Simulation summary

We ran DFT-PBE on hexagonal CsTaSe3 (10-10) (space group P63/mmc) and found that its γ_surf is 0.09 J m-2.
We ran PET-OMat-S (machine-learned potential) on NbRuRhGa (space group P4mm) and found that its GH is 55.75 GPa, its E_VRH is 153.2 GPa, its C11 is 260.4 GPa, its C12 is 161.2 GPa, its C13 is 189.4 GPa and its C33 is 228.7 GPa.
When cubic Sr2AlSbO6 (space group Fm-3m) is calculated with DFT-r2SCAN, the D_calc is 5.94 g/cm^3 and the formation energy with respect to competing phases is -39 meV per atom.
We ran r2SCAN's bands fitted to HSE06's (with spin-orbit coupling) on BeP2N4 (space group Fd-3m) (temperature: 300, bands: hse06, carriers: electrons, doping: 19) and found that its band gap used in the calculation (HSE06 with spin-orbit coupling) is 5.14 eV.
When trigonal Pt2In3 (space group P-3m1) is calculated with DFT-r2SCAN, the net magnetization is 0.00 Bohr magnetons per atom.
We ran rev-vdW-DF2 on half-Heusler yttrium platinum bismuthide and found that its D_calc is 10.86 g/cm^3, its formation energy with respect to competing phases is -136 meV per atom and its density of states at the Fermi level is 0.03 per eV per atom.
When Ca2MgMn6P6 (space group R-3) is calculated with r2SCAN+rVV10, the atomic volume is 18.6 Å3/atom.
When arsenic substituting for selenium (As_Se) in orthorhombic Cu2Se (copper(I) selenide) (space group Cmcm) (with 6.25% arsenic) is calculated with DFT-r2SCAN, the unit cell dimension a is 4.003 angstrom, the cell parameter along the b axis is 7.465 angstrom, the c is 7.149 angstrom, the mean dopant–neighbour distance over the 5 closest atoms is 2.326 angstrom and the per-atom volume change ΔV/V0 is -0.145 %.
When a sheet of Mg3ICl5 (space group P31m) (1 layer) is calculated with r2SCAN+rVV10, the energy of cleavage is 0.15 J m-2.
We ran r2SCAN+rVV10 on GeBrCl (space group Pnma) and found that its D_calc is 3.54 g/cm^3, its formation energy with respect to competing phases is 52 meV per atom and its cohesive energy of the solid is 3.00 eV per atom.
We ran DFT-r2SCAN on brannerite-type zinc metavanadate and found that its stabilization energy due to electron self-trapping is 0.42 eV, its self-trapped electron level depth is 1.14 eV and its electron polaron hopping barrier is 0.13 eV.
When cubic Rb4Cl3F (space group Pm-3m) is calculated with DFT-PBEsol (remark: doubtful: the cell and its end members may not have kept one structure), the mixing energy relative to RbCl and RbF in the Fm-3m structure is 59.85 meV per atom.